Calculated properties

Q: What does EAM (force field) give for Zr₄NiPd [P4/mmm]?
A: The softest optical mode frequency at q = 0 (negative if unstable) is 81.35 cm⁻¹.

Q: What does DFT-HSE06 give for Sr₂Bi₂Se₅ [P-3m1]?
A: The computed band gap Eg is 1.24 eV.

Q: What does DFT-PBEsol give for a lead substitutional on titanium in HfTi₂N [Cmmm] (1 of 18 replaced)?
A: The ΔE_sub is 3.24 eV.

Q: What does DFT-PBEsol give for Ti₂AuAgAl₂ [P-6m2]?
A: The softest optical mode frequency at q = 0 (negative if unstable) is 79.89 cm⁻¹, the phonon contribution to the basal-plane electrical resistivity at room temperature is 114.5 micro-ohm cm, the e-ph resistivity at room temperature (I ∥ c) is 19.78 micro-ohm cm, the λep is 0.525 and the mean free path of electrons at room temperature is 2.598 nm.

Q: What does r2SCAN+rVV10 give for SbNS₂Cl₈ [P2₁/c]?
A: The principal component of the electric field gradient at the antimony site is -0.48 ×10²¹ V/m², the asymmetry parameter of the electric field gradient at Sb is 0.77, the absolute value of eQV_zz/h at the antimony nucleus is 6.32 MHz, the highest ν_NQR(Sb) is 1.74 MHz, the principal component of the electric field gradient at the nitrogen site is -8.06 ×10²¹ V/m² and the asymmetry parameter of the electric field gradient at N is 0.06.

Q: What does DFT-r2SCAN give for WRh₅Pt₂ [I4/mmm]?
A: The principal component of the electric field gradient at the tungsten site is -3.60 ×10²¹ V/m² and the asymmetry parameter of the electric field gradient at W is 0.00.

Q: What does r2SCAN+rVV10 give for PbCdSnCl₆ [P4₂nm]?
A: The average volume of lead atoms by Bader partitioning is 24.4 Å^3, the average volume of cadmium atoms by Bader partitioning is 16.0 Å^3, the average volume of tin atoms by Bader partitioning is 22.5 Å^3 and the average volume of chlorine atoms by Bader partitioning is 33.6 Å^3.

Q: What does r2SCAN+D3(BJ) give for In₂Ga₂S₃Se [R3m] (under biaxial strain of +2% in the (0001) plane)?
A: The cell length a is 3.849 Å, the length of lattice vector c is 47.51 Å, the density is 4.447 g cm⁻³, the ⟨dNN⟩ is 2.474 Å, the shortest In nearest-neighbour distance is 2.515 Å and the maximum distance from In to its first-shell neighbors is 2.789 Å.

Q: What does DFT-r2SCAN give for HfPtCu [I4mm]?
A: The asymmetry parameter of the electric field gradient at Hf is 0.00, the principal component of the electric field gradient at the copper site is -1.96 ×10²¹ V/m² and the asymmetry parameter of the electric field gradient at Cu is 0.00.

Task: estimate the DFT-r2SCAN result for LaY6Al2 [C2/m].
Answer: modulus of elasticity in shear 28.1 GPa, tensile modulus 69.7 GPa, Poisson's ratio 0.24, density 4.46 g cm⁻³, inverse volume compressibility 44.8 GPa and elastic anisotropy index Aᵁ 0.94

Task: estimate the DFT-r2SCAN result for TaNbO5 [Cc].
Answer: modulus of elasticity in shear 71 GPa and tensile modulus 180 GPa

Q: What does mBJ give for Ag2Au2SeS [Pm]?
A: The computed band gap Eg is 1.61 eV.